First-principles data

According to strained cells' stresses (r²SCAN), Au$_{3}$Ge$_{2}$Si$_{3}$P$_{6}$ in I$\bar{4}$3m (temperature: 900, bands: hse06, carriers: holes, doping: 19) has a longitudinal elastic constant supplied to AMSET of 156 GPa.

At the r²SCAN level, Mg$_{2}$BaO$_{3}$ in Immm (temperature: 900, carriers: electrons, doping: 19) shows a longitudinal elastic constant supplied to AMSET of 208 GPa.

At the strained cells' stresses (r²SCAN) level, Sr$_{3}$As$_{4}$ in Fdd2 shows a longitudinal elastic constant supplied to AMSET of 74 GPa.

At the strained cells' stresses (r²SCAN) level, alpha-HgS (temperature: 600, bands: hse06, carriers: electrons, doping: 19) shows a longitudinal elastic constant supplied to AMSET of 32 GPa.

At the strained cells' stresses (r²SCAN+rVV10) level, AgTe7 in C2 (temperature: 600, bands: hse06, carriers: electrons, doping: 19) shows a longitudinal elastic constant supplied to AMSET of 45 GPa.

At the strained cells' stresses (r²SCAN) level, Ga2GeSe in I-42d shows a longitudinal elastic constant supplied to AMSET of 107 GPa.

According to strained cells' stresses (r²SCAN), CaZrN2 in R-3m has a longitudinal elastic constant supplied to AMSET of 353 GPa.

At the strained cells' stresses (r²SCAN+rVV10) level, GaAgTe$_{2}$ in I$\bar{4}$2d shows a longitudinal elastic constant supplied to AMSET of 73 GPa.

At the strained cells' stresses (r²SCAN+rVV10) level, CdBi$_{4}$Se$_{7}$ in P$\bar{3}$m1 shows a longitudinal elastic constant supplied to AMSET of 64 GPa.

According to strained cells' stresses (r²SCAN+rVV10), AlSb has a longitudinal elastic constant supplied to AMSET of 100 GPa.

At the strained cells' stresses (r²SCAN+rVV10) level, GaCuSr$_{2}$O$_{3}$S in P4/nmm shows a longitudinal elastic constant supplied to AMSET of 190 GPa.